| compound | space group | method | c13 [GPa] | c33 [GPa] | c44 [GPa] | polarization-averaged intraband plasma energy [eV] | intraband plasma energy for polarisation parallel to the basal plane [eV] | Drude plasma energy ħω_p along the c axis [eV] |
|---|---|---|---|---|---|---|---|---|
| TiTaAl2 | P4/mmm | DFT (PBEsol) | 98.87 | 208.4 | 121.7 | 5.192 | 5.107 | 5.357 |